First-principles data

compound	symmetry	theory	remark	result
siegenite (CoNi₂S₄)	-	r2SCAN	-	unit cell volume (Z = 8) 811.6 Å³
Gd₂MgO₄	Pnma	r2SCAN	-	unit cell volume 373.8 Å³; number of atoms in the cell 28; volume per atom 13.35 Å³
MoTaNbC₃	P-3m1	LDA	-	unit cell volume 125.7 Å³; number of atoms in the cell 12
HfAu₄	I4/mmm	AM05	-	unit cell volume (10 atoms) 175.3 Å³
SrMgSn₂O₆	R3	HSE06	-	unit cell volume (hexagonal axes, 30 atoms) 443.7 Å³; volume per atom 14.79 Å³
Ba₂NiLi	R3m	PBEsol	-	unit cell volume (hexagonal axes) 409.8 Å³; number of atoms in the cell 12
NbTi3Si4	Pmmm	PBE	-	unit cell volume 119.7 Å³; number of formula units Z 1; volume per atom 14.97 Å³
W₅Ge₃	P4/nmm	r2SCAN	-	unit cell volume 245.4 Å³; number of formula units Z 2; volume per atom 15.34 Å³
SrBiMnFeO6	R3	r2SCAN+U	-	unit cell volume (hexagonal axes, Z = 3) 350.7 Å³
rock-salt BaTe	Fm-3m	PET-MAD-S 1.6 (machine-learned potential)	-	unit cell volume (8 atoms) 349.5 Å³
VSnTaS₆	P3m1	optPBE-vdW	-	unit cell volume 188.9 Å³; number of formula units Z 1; volume per atom 20.99 Å³
Rb₂PdAs₂	Cmcm	MACE-MPA-0 (machine-learned potential)	-	unit cell volume 637.2 Å³; number of formula units Z 4; volume per atom 31.86 Å³
Ca₂H₃F	Pmc2₁	r2SCAN	-	unit cell volume 147.5 Å³; number of formula units Z 2
YGaI₂Cl₂	P-1	BEEF-vdW	-	unit cell volume 470.1 Å³; number of atoms in the cell 12
NbMo₂Se₂Te₄	P3m1	r2SCAN+rVV10	-	unit cell volume (9 atoms) 227.1 Å³
BaZnS₂	Pnma	r2SCAN+rVV10	-	unit cell volume (16 atoms) 390.9 Å³
In2RuO6	Pbcn	r2SCAN	-	unit cell volume (36 atoms) 432.0 Å³
Rb₉K₂₈Cl₃₇	P-4m2	r2SCAN	-	unit cell volume (Z = 1) 2665 Å³
ordered Ge₀.₂Si₀.₈C	Cm	GFN1-xTB (tight binding)	-	unit cell volume 229.2 Å³; number of atoms in the cell 20; volume per atom 11.46 Å³
CdInAlSe₄	I-4	SevenNet-0 (machine-learned potential)	-	unit cell volume (14 atoms) 406.5 Å³; volume per atom 29.04 Å³
Fe₃In₂	R-3m	PET-OMat-S (machine-learned potential)	-	unit cell volume (hexagonal axes) 482.3 Å³; number of atoms in the cell 30; volume per atom 16.08 Å³
Ba₃Si₂Te₂	P2/c	r2SCAN+rVV10	-	unit cell volume (Z = 4) 1131 Å³; volume per atom 40.40 Å³
FeSbS	Pmn2₁	HSE06	doubtful	unit cell volume 105.3 Å³; number of atoms in the cell 6
ZrAl₂B₄	Immm	PBEsol	-	unit cell volume 139.7 Å³; number of atoms in the cell 14; volume per atom 9.980 Å³
Ta₄CN	P-3m1	vdW-DF-C09	-	unit cell volume 80.68 Å³; number of atoms in the cell 6
SrMg₄O₅	Pmmn	r2SCAN	-	unit cell volume 862.4 Å³; number of atoms in the cell 80
Ba₅Ga	P4/mmm	PBEsol	-	unit cell volume (6 atoms) 291.9 Å³
InGaSb2	P3m1	PBEsol	-	unit cell volume 126.3 Å³; number of atoms in the cell 4; volume per atom 31.58 Å³
Ti4V5Mo3B8C4	Amm2	r2SCAN	-	unit cell volume (Z = 2) 474.7 Å³; volume per atom 9.890 Å³
LiAgSe	C2/m	r2SCAN	-	unit cell volume 710.6 Å³; number of atoms in the cell 36
L12 Pt₃Pb	-	MS-B86bl	-	unit cell volume (Z = 1) 67.33 Å³; volume per atom 16.83 Å³
LiH	Fm-3m	TPSS	-	unit cell volume (8 atoms) 60.33 Å³